We ran r2SCAN meta-GGA on Ca₃Ni₄Si₄ [I4̄3m] and found that its C11 is 186 GPa, its C12 is 63.2 GPa and its C44 is 50.8 GPa.
When K2LiTlSb2 [Ibam] is calculated with r2SCAN+rVV10, the absolute value of the nuclear quadrupole coupling constant of lithium is 0.059 MHz, the highest ν_NQR(Li) is 0.031 MHz, the zz component of the Tl electric-field-gradient tensor in its principal axis system is 8.37 ×10²¹ V/m², the EFG asymmetry parameter η at the Tl site is 0.02, the zz component of the Sb electric-field-gradient tensor in its principal axis system is -28.8 ×10²¹ V/m² and the EFG asymmetry parameter η at the Sb site is 0.21.
We ran HSE06 hybrid DFT on Sb hopping between interstitial positions in In₂O₃ (bixbyite, q=+5) (remark: In r2SCAN a form with the displaced host atom further from the guest, or the host further rearranged, lies up to 1.4 eV below the lowest compact form; r2SCAN's value in the smaller cell, where this and the later corrections are taken, differs from the larger cell's by 0.22 eV; this method missed its lab check) and found that its three-dimensional diffusion barrier is 1.58 eV.
We ran PET-MAD-S 1.6 (machine-learned potential) on Fr₂PbCl₄ [I4/mmm] and found that its formation enthalpy is -1.9 eV/atom.
When Y₅Co₂In₄ [Pbam] is calculated with r2SCAN meta-GGA, the zz component of the Co electric-field-gradient tensor in its principal axis system is 6.68 ×10²¹ V/m², the EFG asymmetry parameter η at the Co site is 0.76, the absolute value of the nuclear quadrupole coupling constant of cobalt is 67.8 MHz and the highest ν_NQR(Co) is 13.6 MHz.
We ran r2SCAN meta-GGA on ruthenium-99 Mössbauer spectra of MgHfRuIr [F4̄3m] and found that its Ru IS vs. Ru metal is -0.33 mm/s and its quadrupolar coupling constant at the Ru nucleus is 0.00 mm/s.
When NdCu₉Sn₄ [I4/mcm] is calculated with r2SCAN meta-GGA, the N(E_F) is 0.22 per eV per atom.
When MnCo₂Al₄ [R3̄m] is calculated with r2SCAN meta-GGA, the B_0 is 145 GPa.
We ran r2SCAN+U on Mn₅W(PO₄)₆ [P1] and found that its total spin moment (SOC included) is 3.00 μB per formula unit.
When Cs₂ReBrCl₅ [I4mm] is calculated with r2SCAN+rVV10, the electron effective mass m_n* (density of states) is 3.9 mₑ, the electron effective density of states (Nc) at room temperature is 2e+20 cm⁻³, the energy separation to the next conduction band of the same spin is 0.04 eV, the hole effective mass m_p* is 3.8 mₑ, the density of states effective mass of holes is 4.6 mₑ and the effective valence band density of states (300 K) is 2.5e+20 cm⁻³.
When a (101̄0) slab of YNi₄GaAl₂ [R3̄m] (3.5 Å thin film) is calculated with HSE06 hybrid DFT, the calculated band gap E_g is 0.0 eV.
We ran r2SCAN meta-GGA on SrLa₂HfO₆ [R3] (600 K) and found that its phonon frequency below which 50% of the heat is carried is 45 cm⁻¹ and its phonon frequency below which 90% of the heat is carried is 133 cm⁻¹.
When CdS [P6₃mc] is calculated with r2SCAN meta-GGA (remark: signs depend on the cell's orientation), the nonlinear optical coefficient d33 is 14.5 pm/V and the nonlinear optical coefficient d31 is -7.68 pm/V.
We ran r2SCAN meta-GGA on a (100) slab of Yb₂MgS₄ [Fd3̄m] (terminated by half a layer of Mg over Yb₂S₄) and found that its WF is 5.7 eV.
We ran r2SCAN+U shifted to the HSE06 gap on Rb₂V₄O₉ [P4₂/m] and found that its refractive index extrapolated to infinite wavelength is 1.85, its optical permittivity ε_opt is 3.43, its real refractive index (589 nm) is 1.89, its long-wavelength Δn is 0.144, its birefringence (λ = 589 nm) is 0.147 and its Abbe's number is 28.
When In substituting for V in a sheet of HfZrVS6 (1 in 4) is calculated with HSE06 hybrid DFT (remark: doubtful: the moment doesn't fit the electron count, so bands are partly filled on this k-mesh), the calculated widest gap in the density of states around E_F is 1.036 eV, the calculated HOMO-LUMO gap is 0.000 eV, the net spin magnetic moment per cell is 2.974 Bohr magnetons and the largest on-site spin moment is 1.006 Bohr magnetons.
We ran r2SCAN meta-GGA on Ca(HSeO₃)₂·H₂O [P1̄] and found that its mean Bader basin volume V_Bader of Ca is 11.7 Å³, its mean Bader basin volume V_Bader of H is 1.6 Å³, its mean Bader basin volume V_Bader of Se is 16.8 Å³ and its mean Bader basin volume V_Bader of O is 16.0 Å³.
When K₃LiPtO₄ [C2/c] is calculated with r2SCAN shifted to the HSE06 gap, the calculated blueshift of the absorption onset from the bandgap is 0.00 eV, the photon energy at which the direct absorption coefficient reaches 10 μm⁻¹ is 1.80 eV, the α_dir(589 nm) is 0.043 per μm and the maximum theoretical PV efficiency for a 0.5-micrometer-thick absorber (direct absorption only) is 24.2 %.
We ran r2SCAN meta-GGA on Ca₃Pt₇Si₂ [R3̄m] and found that its mean ε2 over 800–2500 nm (interband only, no Drude term) is 41.
When Lu₂N [P3̄m1] is calculated with DFT (PBEsol), the near-Fermi-level density of states (DOS, window half-width ≈ 0.2 eV) is 0.919 states/eV per atom, the avg. Fermi velocity v_F is 2.828 10⁵ m/s, the isotropically averaged Drude plasma energy is 3.537 eV, the unscreened plasma energy in the basal plane is 3.686 eV, the Drude plasma frequency for light polarized along c is 3.219 eV and the ρ × λ (directional average) is 13.21 10⁻¹⁶ Ω m².
When a (010) slab of Ga₃P₂As [Cc] (11.7 Å thin film) is calculated with HSE06 hybrid DFT, the surface electron affinity (EA) is 3.9 eV.
When Zn₆P₅ [R3̄c] is calculated with r2SCAN meta-GGA, the ρλ product along the least favorable axis is 32.8 ×10⁻¹⁶ Ω m².
We ran r2SCAN meta-GGA on Zr₅₀Pt₃₅P₁₅ glass (remark: a learned potential made the glass; this method failed its lab check) and found that its thermal conductivity at 100 K is 1.43 W m-1 K-1, its thermal conductivity at 150 K is 2.02 W m-1 K-1, its thermal conductivity at 200 K is 2.59 W m-1 K-1, its thermal conductivity at 250 K is 3.16 W m-1 K-1, its thermal conductivity at 400 K is 4.86 W m-1 K-1 and its thermal conductivity at 500 K is 6.01 W m-1 K-1.
When Co₂PtSb₆ [P3̄1m] is calculated with r2SCAN meta-GGA, the avg. Bader charge (Co) is -0.34 e, the avg. Bader charge (Pt) is -0.88 e and the avg. Bader charge (Sb) is 0.26 e.